C$_{15}$H$_8$F$_5$NO$_3$ (space group P2$_1$, No. 4) by r2SCAN+rVV10 -> energy above hull (E$_{hull}$) 396 meV per atom, cohesive energy 5.17 eV per atom, crystallographic density D$_x$ 1.73 g/cm³
Zr3O3N2 (space group Cmc21) by r2SCAN meta-GGA -> piezoelectric stress coefficient e$_{33}$ maximized over crystal orientation 0.65 C/m², largest longitudinal piezoelectric modulus d 2.2 pC/N, maximum piezoelectric strain constant in shear 3.2 pC/N, magnitude of the hydrostatic piezoelectric coefficient d$_h$ 2.6 pC/N, piezoelectric voltage constant g$_{33}$ maximized over crystal orientation 12.6 mV m/N, maximum piezoelectric coupling k² for the thickness mode 0.7 %
CuNi$_4$S$_8$ (space group F$\bar{4}$3m, No. 216) by r2SCAN + spin-orbit coupling -> m$_L$(Ni) with spins along the a direction 0.006 μ_B
KLaTe2 (space group R-3m), Mg on La's site, in the growth that favours it most by r2SCAN+rVV10 with HSE06 band edges -> formation energy (E$_F$ = E$_g$/2) 0.53 eV
CsRbB2Cl8 (space group P-3) by r2SCAN+rVV10 -> conduction-band density-of-states effective mass 0.46 m_0, N$_C$ (300 K) 7.8e+18 cm⁻³, gap to the next-higher conduction band 0.41 eV, hole effective mass m$_h$* 9.3 m_0, m*$_{DOS}$,h 15 m_0, effective density of states at the valence band edge at 300 K 1.4e+21 cm⁻³
ZrSn$_3$S$_7$Te (space group P3m1, No. 156), uniaxial strain ε = -1.6% along [1$\bar{1}$00] by rev-vdW-DF2 -> volume 23.8 A^3/atom
Ca$_5$Sb$_3$F (space group I4/mcm, No. 140), 600 K by r2SCAN+rVV10 -> cubic-to-harmonic force ratio in percent at classical thermal displacements 25, percentage contribution of four-phonon processes to the scattering of heat-carrying phonons 19, coherence contribution to lattice thermal conductivity in percent 35
Hf$_2$TiTe$_6$ (space group R$\bar{3}$, No. 148), two-dimensional crystal, number of layers: 2 by HISS -> calculated VBM–CBM gap 0.00 eV
ZrGeO$_4$(001) [I4$_1$/a]/GeAsSe(001) [Pnna] heterointerface by r2SCAN+rVV10 with HSE06 band edges -> valence band step from GeAsSe to ZrGeO$_4$ -2.05 eV, conduction band step from GeAsSe to ZrGeO$_4$ 1.50 eV
Ga$_3$AsSe$_3$ (space group Pc, No. 7) by HSE06 hybrid DFT -> calculated VBM–CBM gap 1.78 eV [observed: Ga2.25As0.75Se2.25 (alloy, sphalerite, F-43m): band gap = 1.7 eV (conductivity and Hall vs temperature)]
Li4MnV3(PO4)4 (space group Pm) by r2SCAN+U -> total magnetic moment per atom 0.07 μB per atom
Cd$_5$SeS$_4$ (space group R3m, No. 160) by r2SCAN + spin-orbit coupling -> thermoelectric power of the undoped crystal parallel to the a axis at 600 K -565 μV/K, thermoelectric power of the undoped crystal parallel to the a axis at 900 K -413 μV/K, Seebeck coefficient along c at zero doping and T = 600 K -1020 μV/K, Seebeck coefficient along c at zero doping and T = 900 K -710 μV/K
chalcopyrite MgSiAs2 (space group I-42d) by the study of doping limits (r2SCAN, against HSE06's band edges) -> n-type pinning energy below the CBM 0.07 eV, p-type pinning energy relative to the VBM 0.02 eV
HfVGa (space group P4/nmm, No. 129) by HSE06 hybrid DFT (remark: doubtful: it includes the strain energy of another functional's geometry) -> formation enthalpy -0.40 eV per atom
Lu2Se3 (space group C2/m) by vdW-DF-cx (remark: doubtful: it includes the strain energy of another functional's geometry) -> formation enthalpy -1.89 eV per atom
γ′-GaSe (space group R$\bar{3}$m, No. 166), two-dimensional crystal, 1 monolayer by PET-OMAD-S+D3(BJ) (machine-learned potential) -> cleavage energy E$_{cl}$ 0.48 J/m²
BaCu$_2$SiSeS$_3$ (space group P1, No. 1) by r2SCAN meta-GGA -> mean atoms-in-molecules (AIM) charge on Ba 1.52 e, mean atoms-in-molecules (AIM) charge on Cu 0.45 e, mean atoms-in-molecules (AIM) charge on Si 2.55 e, mean atoms-in-molecules (AIM) charge on Se -1.14 e, mean atoms-in-molecules (AIM) charge on S -1.27 e
Zr$_2$Pt (space group I4/mcm, No. 140) by r2SCAN meta-GGA -> reflectivity (450 nm) 52 %, reflectivity (550 nm) 56 %, reflectivity (633 nm) 58 %, reflectivity (650 nm) 59 %
ScTaAl$_2$ (space group P4/mmm, No. 123) by r2SCAN meta-GGA -> total magnetic moment per atom 0.00 μB per atom
a-In$_{22.6}$Sn$_{11.9}$Zn$_{3.8}$O$_{61.6}$ by r2SCAN+rVV10 (remark: a learned potential made the glass) -> harmonic c$_V$ at 100 K 0.167 kJ/(kg K), harmonic c$_V$ at 150 K 0.242 kJ/(kg K), harmonic c$_V$ at 200 K 0.300 kJ/(kg K), harmonic c$_V$ at 250 K 0.342 kJ/(kg K), harmonic c$_V$ at 300 K 0.372 kJ/(kg K), harmonic c$_V$ at 400 K 0.410 kJ/(kg K)
C$_7$H$_8$O$_2$Te (space group P$\bar{1}$, No. 2), uniaxial strain ε = +1.5% along [010] by HSEsol -> calculated VBM–CBM gap 2.96 eV
Au$_3$AgZn$_4$ (space group R$\bar{3}$m, No. 166) by r2SCAN meta-GGA -> volume 15.6 A^3/atom
Heusler Ni$_2$TiGa by r2SCAN meta-GGA -> vibrational free energy F$_{vib}$ at T = 50 K 32 meV per atom, vibrational free energy F$_{vib}$ at T = 100 K 29 meV per atom, vibrational free energy F$_{vib}$ at T = 200 K 11 meV per atom, vibrational free energy F$_{vib}$ at T = 298 K -17 meV per atom, vibrational free energy F$_{vib}$ at T = 600 K -147 meV per atom, vibrational free energy F$_{vib}$ at T = 1000 K -379 meV per atom
a-Ti$_{29.9}$La$_{4.1}$O$_{66}$ by r2SCAN+rVV10 (remark: a learned potential made the glass) -> harmonic c$_V$ at 100 K 0.225 kJ/(kg K), harmonic c$_V$ at 150 K 0.359 kJ/(kg K), harmonic c$_V$ at 200 K 0.465 kJ/(kg K), harmonic c$_V$ at 250 K 0.544 kJ/(kg K), harmonic c$_V$ at 300 K 0.603 kJ/(kg K), harmonic c$_V$ at 400 K 0.679 kJ/(kg K)
FeCu$_4$Zn$_5$ (space group P4/mmm, No. 123) by r2SCAN meta-GGA -> C$_{11}$ 206 GPa, C$_{12}$ 71.8 GPa, C$_{13}$ 125 GPa, C$_{33}$ 154 GPa, C$_{44}$ 93.8 GPa, C$_{66}$ 36.0 GPa
Ra$_2$GaGeN (space group P2$_1$/m, No. 11) by r2SCAN+rVV10 -> calculated direct band gap 0.46 eV, calculated E$_{gap}$ with SO coupling 0.21 eV
cubic perovskite CsMgF$_3$, hole carriers by r2SCAN + spin-orbit coupling -> 900 K Seebeck coefficient when doped to 1e+18 carriers per cubic centimeter 890 μV/K, 900 K Seebeck coefficient when doped to 1e+19 carriers per cubic centimeter 692 μV/K, 900 K Seebeck coefficient when doped to 1e+20 carriers per cubic centimeter 494 μV/K, 900 K Seebeck coefficient when doped to 1e+21 carriers per cubic centimeter 298 μV/K
cubic perovskite SrFeO3 (space group Pm-3m) by r2SCAN+U -> Drude plasma energy ħΩ_p 3.49 eV, rms band velocity at the Fermi level 7.13 ×10⁵ m/s, electrical resistivity times electron MFP 29.6 ×10⁻¹⁶ Ω m², degree of transport spin polarisation 100 %
a-ZnSnO$_3$, O vacancy, site-averaged by r2SCAN meta-GGA (remark: the same calculation in HSE06 failed its lab check; a learned potential made the glass; only 1 of 6 sites gave a value) -> (-/2-) double acceptor level above the valence band 1.91 eV
La$_6$ReO$_{12}$ (space group R$\bar{3}$, No. 148) by r2SCAN meta-GGA -> total magnetic moment per atom 0.05 μB per atom
Ru$_2$ZnSi (space group Cmcm, No. 63) by r2SCAN meta-GGA -> magnitude of the Zn quadrupole coupling constant 3.30 MHz, highest-frequency Zn NQR line 0.978 MHz, electric field gradient V$_{zz}$ at Si 1.95 ×10²¹ V/m², quadrupole asymmetry parameter for silicon 0.37
Dy2O3 (space group Ia-3), interstitial C by DD-RSH-CAM (remark: further charges may be stable; 4f levels left out) -> (4+/2+) transition level above the valence band 3.72 eV, (4+/2+) transition level below the conduction band 3.19 eV, (2+/0) transition level above the valence band 4.46 eV, (2+/0) transition level below the conduction band 2.45 eV, (0/-) acceptor level above the valence band 4.81 eV, (0/-) acceptor level below the conduction band 2.10 eV